Computed values

MACE-MPA-0 (machine-learned potential) gives scandium niobate in P4̄m2, No. 115 a cell volume (Z = 1) of 65.29 Å³.
r2SCAN+rVV10 predicts that PtVO4 in I41md has a cell volume (24 atoms) of 246.7 Å³ and a volume per atom of 10.28 Å³.
DFT-HSE06 predicts that the cadmium zinc indium oxide CdZn₂In₂O₆ in R3m, No. 160 has a cell volume (hexagonal axes, 33 atoms) of 444.3 Å³.
DFT-r2SCAN gives W2RuN in P-6m2 a cell volume of 49.92 Å³ and a number of formula units Z of 1.
WC gives BaCaF₂Cl₂ in Imma, No. 74 a cell volume of 485.4 Å³, a number of atoms in the cell of 24 and a volume per atom of 20.23 Å³.
PET-OMat-S (machine-learned potential) predicts that TiSiC2 in R3m has a cell volume (hexagonal axes, Z = 3) of 143.2 Å³.
DFT-r2SCAN gives the zirconium titanium oxide ZrTi₂O in Cmmm, No. 65 a cell volume of 118.4 Å³ and a number of formula units Z of 2.
rev-vdW-DF2 gives AlB3N4 in Pmm2 a cell volume of 82.92 Å³, a number of atoms in the cell of 8 and a volume per atom of 10.37 Å³.
r2SCAN+rVV10 gives the thallium praseodymium telluride TlPrTe₂ in R3̄m, No. 166 a cell volume (hexagonal axes) of 438.4 Å³ and a number of formula units Z of 3.
DFT-PBEsol gives CaInClBr2 in Cmcm a cell volume of 596.3 Å³ and a number of formula units Z of 4.
r2SCAN+D4 gives ordered Zn₀.₂₅Cd₀.₇₅Se in I4̄2m, No. 121 a cell volume (16 atoms) of 389.0 Å³.
WC gives rhombohedral PZO in R3c, No. 161 a cell volume (hexagonal axes) of 426.2 Å³ and a number of formula units Z of 6.
DFT-PBE gives sodium ferrite in C2/m, No. 12 a cell volume of 86.87 Å³ and a number of formula units Z of 2.
DFT-r2SCAN gives AgAsF₄ in P4/mmm, No. 123 a cell volume (6 atoms) of 78.22 Å³ and a volume per atom of 13.04 Å³.
rev-vdW-DF2 gives sodium aluminum hydride in I4₁/a, No. 88 a cell volume of 272.9 Å³ and a number of atoms in the cell of 24.
r2SCAN+rVV10 gives the mercury cadmium aluminum telluride HgCdAl₄Te₈ in C2, No. 5 a cell volume of 896.0 Å³ and a number of formula units Z of 2.